DFT results

## Pb2O3 in P21/c
revPBE+D3 results
unit cell volume (20 atoms): 315.6 Å³

## triclinic C28H28CoN2O12 in P-1
r2SCAN+rVV10 results
unit cell volume (Z = 1): 604.2 Å³
volume per atom: 8.510 Å³